La2Cu2O5 in Pbam, transition: Néel / HSE06 fit to orders / Néel temperature in the mean-field approximation from a fit to HSE06 energies of magnetic configurations 523 K / θ_CW (HSE06, fit to magnetic configurations) -483 K / magnon bandwidth W from a fit to HSE06 energies of magnetic configurations 280 meV / magnon velocity from HSE06 energy mapping 134.5 km/s